When orthorhombic ordered BaGa2.5Al1.5 [Ibam, No. 72] is calculated with r2SCAN meta-GGA, the ε2^inter(3 eV) is 19 and the ε2^inter(5 eV) is 4.8.
When monoclinic InAlBP3 [Cm, No. 8] is calculated with PBEsol+D3, the lowest Γ-point phonon frequency excluding acoustic modes (imaginary reported as negative) is 83.65 cm⁻¹.
When tetragonal Sr2LaAg2 [P4/mbm, No. 127] is calculated with r2SCAN meta-GGA, the reflectivity at 450 nm is 53 %, the reflectivity at 550 nm is 59 %, the reflectivity at 633 nm is 58 % and the reflectivity at 650 nm is 58 %.
When monoclinic SrAl2O4 [C2, No. 5] is calculated with r2SCAN meta-GGA, the ion-clamped dielectric constant is 2.76.
When LiCoC4O4 [P-43m] is calculated with r2SCAN+rVV10, the shear modulus is 3 GPa and the elastic modulus is 8 GPa.
We ran r2SCAN meta-GGA on the 155Gd Mössbauer spectrum of orthorhombic TlGd2Cu3S5 [Cmcm, No. 63] and found that its Gd isomer shift relative to the SmPd3 source is 0.53 mm/s, its eQV_zz(Gd) is -2.66 mm/s, its principal EFG component Vzz at the Gd site is -6.05 ×10²¹ V/m² and its gadolinium electric field gradient (EFG) asymmetry parameter is 0.46.
When monoclinic Fe2P2O7 [P2_1/c, No. 14] is calculated with r2SCAN+U, the principal EFG component Vzz at the Fe site is 16.0 ×10²¹ V/m², the iron electric field gradient (EFG) asymmetry parameter is 0.30, the principal EFG component Vzz at the P site is 6.38 ×10²¹ V/m² and the phosphorus electric field gradient (EFG) asymmetry parameter is 0.15.
We ran r2SCAN+rVV10 on monoclinic Ti6N5 [C2/m, No. 12] and found that its Wad on sapphire(0001) (r²SCAN+rVV10) is 1.14 J/m².
We ran r2SCAN meta-GGA on rhombohedral Ba2Ag15Sn2 [R-3m, No. 166] and found that its Fermi-level density of states is 0.38 per eV per atom.
When trigonal PtSSe [P3m1, No. 156] (+1% uniaxial strain along [11-20]) is calculated with r2SCAN+D3(BJ), the volume per atom is 19.8 Å^3/atom.
When orthorhombic SrZnS2 [Pnma, No. 62] is calculated with r2SCAN meta-GGA, the electron m* (∥ b) is 0.24 m_e, the c-axis electron effective mass is 1.1 m_e and the me* along a is 3.1 m_e.
When orthorhombic PdF4 [Cmce, No. 64] is calculated with r2SCAN+rVV10, the plasma frequency is 0.94 eV, the RMS Fermi velocity is 0.96 ×10⁵ m/s, the λ × ρ0 is 61.8 ×10⁻¹⁶ Ω m², the ωp,min is 0.43 eV, the largest principal plasma frequency is 1.19 eV and the figure of merit ρλ along the optimal transport axis is 38.1 ×10⁻¹⁶ Ω m².
We ran r2SCAN+U on hübnerite (MnWO4) (at 300 K) and found that its phonon frequency below which 50% of the heat is carried is 66 cm⁻¹ and its phonon frequency below which 90% of the heat is carried is 280 cm⁻¹.
We ran r2SCAN meta-GGA on Nb2IrAu [P4/mmm] and found that its energy width ΔE of the hyperbolic window is 0.00 eV and its average interband contribution to Im(ε) in the 800–2500 nm range is 43.
When K3Mg2CdH9 [P-3m1] is calculated with r2SCAN meta-GGA, the average Bader volume per K atom is 19.0 Å³, the average Bader volume per Mg atom is 6.1 Å³, the average Bader volume per Cd atom is 18.4 Å³ and the average Bader volume per H atom is 12.1 Å³.
When a neutral silicon-site vacancy (V_Si) (site 2 of 2) in tetragonal ordered Ba0.5Sr0.5MgSi [P4mm, No. 99] (24-atom cell) is calculated with HSE06 hybrid DFT, the average DOS within approximately ±0.4 eV of the Fermi level is 0.277 states/eV per atom.
We ran r2SCAN meta-GGA on cubic LiTiAl6 [Fm-3m, No. 225] and found that its volume per atom is 15.6 Å^3/atom.
We ran HSE06+D3(BJ) on tetragonal Nb3Te2 [I4/mmm, No. 139] and found that its lowest Γ-point phonon frequency excluding acoustic modes (imaginary reported as negative) is 60.04 cm⁻¹.
When a sulfur atom occupying an oxygen lattice site (S_O) (site 1 of 3) in orthorhombic WO3 [Pbcm, No. 57] (1 in 24) is calculated with r2SCAN+rVV10, the energy of substitution is 3.66 eV.
When orthorhombic ZrIrPtNi [Pmmm, No. 47] is calculated with MACE-MPA-0 (machine-learned potential), the lowest Γ-point phonon frequency excluding acoustic modes (imaginary reported as negative) is 113.0 cm⁻¹.
We ran r2SCAN meta-GGA on monoclinic Sc6C2O [C2/m, No. 12] and found that its reflectivity at 450 nm is 30 %, its reflectivity at 550 nm is 32 %, its reflectivity at 633 nm is 43 % and its reflectivity at 650 nm is 45 %.
When monoclinic Na3CrZr2S6 [C2/m, No. 12] is calculated with r2SCAN meta-GGA, the saturation magnetic polarisation Js is 0.15 T and the spin polarization P at the Fermi energy is -84 %.
When trigonal Ni31Si12 [P321, No. 150] is calculated with DFT (PBEsol), the bulk modulus B is 226 GPa.
We ran r2SCAN meta-GGA on orthorhombic Ca3Cu2O5 [Immm, No. 71] (at 300 K) and found that its ω at 50% κph accumulation (100 nm grains) is 137 cm⁻¹ and its ω at 90% κph accumulation (100 nm grains) is 287 cm⁻¹.
We ran HSE06 hybrid DFT on rhombohedral PdPtH6 [R-3, No. 148] (+1.6% biaxial strain in the (10-10) plane, other dimensions held) and found that its lowest Γ-point phonon frequency excluding acoustic modes (imaginary reported as negative) is 151.9 cm⁻¹.
When tetragonal Cs4TiO4 [I-4, No. 82] is calculated with r2SCAN meta-GGA, the theoretical density is 4.57 g/cm3, the formation energy with respect to competing phases is 43 meV atom⁻¹ and the atomization energy per atom is 4.26 eV per atom.
We ran r2SCAN + spin-orbit coupling on monoclinic NiRh [C2, No. 5] and found that its hardness parameter κ is 0.83, its theoretical maximum energy product is 118 kJ/m³ and its net spin magnetization is 0.77 T.
We ran HSE06 hybrid DFT on a bismuth atom occupying a tin lattice site (Bi_Sn) (site 1 of 2) in tetragonal Ni15Sn4Sb [P4/mmm, No. 123] (25% Bi) (remark: doubtful: the average over energy may be far from the value at the Fermi level itself, and can even change the other way) and found that its average DOS within approximately ±0.4 eV of the Fermi level is 0.347 states/eV per atom.
We ran r2SCAN meta-GGA on cubic ScHf3N4 [Pm-3m, No. 221] and found that its closest Hf–N contact distance is 2.26 Å and its closest Sc–N contact distance is 2.26 Å.
When hexagonal BaPd6Sb4 [P-6m2, No. 187] is calculated with r2SCAN meta-GGA, the DOS(EF) (with SOC) is 0.43 per eV per atom.
We ran r2SCAN meta-GGA on La3Rh2Ir [C2/m] and found that its average Bader volume per La atom is 22.6 Å³, its average Bader volume per Rh atom is 26.2 Å³ and its average Bader volume per Ir atom is 28.9 Å³.
When hexagonal YHAt2 [P6_3/mmc, No. 194] is calculated with r2SCAN shifted to the HSE06 gap + spin-orbit coupling, the long-wavelength index of refraction is 2.54, the ion-clamped dielectric constant is 6.47, the n(589 nm) is 2.78, the long-wavelength refractive-index anisotropy is 0.009, the birefringence Δn at 589 nm is 0.031 and the direct absorption onset at α = 1 μm⁻¹ is 2.81 eV.